Simulation summary

[HISS] Cu4K2LiNaSe4 (space group C2/m, No. 12): unit cell volume = 512.2 Å³, number of formula units Z = 2
[PET-OMat-S (machine-learned potential)] HfTaN (space group P4/nmm): unit cell volume (Z = 2) = 85.14 Å³
[r²SCAN] MgCoRuP2 (space group I-4m2): unit cell volume = 137.2 Å³, number of atoms in the cell = 10
[r2SCANh] cyanospinel C4CdK2N4: unit cell volume (88 atoms) = 2129 Å³
[LDA] MgS2V (space group C2/m, No. 12): unit cell volume = 126.1 Å³, number of atoms in the cell = 8
[r²SCAN] MnO3Ti17 (space group R3m, No. 160): unit cell volume (hexagonal axes) = 953.2 Å³, number of atoms in the cell = 63
[PBEsol] GeN4Sn2 (space group Pm, No. 6): unit cell volume = 207.3 Å³, number of formula units Z = 2
[LDA] Ga4In2PSb5 (space group P3m1, No. 156): unit cell volume (12 atoms) = 335.8 Å³, volume per atom = 27.99 Å³
[r²SCAN] IrO3 (space group R-3c, No. 167): unit cell volume (hexagonal axes, 24 atoms) = 255.4 Å³, volume per atom = 10.64 Å³
[r²SCAN] N8Si4VW (space group Pmma, No. 51): unit cell volume = 288.7 Å³, number of formula units Z = 2, volume per atom = 10.31 Å³
[r²SCAN] Al2GaN3 (space group Imm2, No. 44): unit cell volume = 128.8 Å³, number of formula units Z = 2
[r²SCAN] Ge2Mg2Sc (space group P-3m1, No. 164): unit cell volume (5 atoms) = 106.0 Å³